Calculated properties

Task: estimate the BLYP result for WCl4 (C2/m).
Answer: volume of the conventional unit cell (Z = 4) 1272 Å³ and volume per atom 63.61 Å³

Task: estimate the r2SCAN result for SrNd3Te4 (P63mc).
Answer: volume of the unit cell (16 atoms) 534.6 Å³